DFT results

compound, space group, theory, result
Ba2HgNRu, "P4/mmm, tetragonal", BEEF-vdW, cell volume V (5 atoms) 133.3 Å³; volume per atom 26.66 Å³
C2PbSi2Sn, "P3m1, trigonal", rev-vdW-DF2, cell volume V 101.2 Å³; number of formula units Z 1; volume per atom 16.86 Å³
SSe8, "C2, monoclinic", r2SCAN meta-GGA, cell volume V (Z = 2) 524.3 Å³; volume per atom 29.13 Å³
MgZnSeS, I41md, r2SCAN meta-GGA, cell volume V 293.1 Å³; number of formula units Z 4; volume per atom 18.32 Å³
AgAu2InSb, "P3m1, trigonal", PET-OMat-S (machine-learned potential), cell volume V (Z = 1) 116.2 Å³
TaW, "P2/m, monoclinic", PET-MAD-S 1.6 (machine-learned potential), cell volume V (8 atoms) 135.2 Å³
cubic PdS2, -, DFT (PBEsol), cell volume V 200.2 Å³; number of formula units Z 4; volume per atom 16.68 Å³
GdPdIn, P-62m, r2SCAN meta-GGA, cell volume V (9 atoms) 199.8 Å³
GeNiO5Tl2, "P-1, triclinic", r2SCAN+U, cell volume V (Z = 4) 549.4 Å³; volume per atom 15.26 Å³
C2CuRb, "P42/mmc, tetragonal", r2SCAN meta-GGA, cell volume V (Z = 2) 199.7 Å³
IrSiTa, "Pnma, orthorhombic", r2SCAN+SOC, cell volume V 175.7 Å³; number of atoms in the cell 12
Ge2Rh, "I4/mcm, tetragonal", HSE06 hybrid DFT, cell volume V (Z = 4) 185.5 Å³
NaO3Ti, "P4mm, tetragonal", PW91, cell volume V 68.19 Å³; number of atoms in the cell 5
CaIr2Zr2, "I4/mmm, tetragonal", mBEEF, cell volume V 220.3 Å³; number of formula units Z 2
FLaO3Se, "P21/m, monoclinic", r2SCAN+D4, cell volume V (12 atoms) 229.2 Å³; volume per atom 19.10 Å³
S2SnSr, "Pm, monoclinic", DFT (PBEsol), cell volume V (4 atoms) 102.3 Å³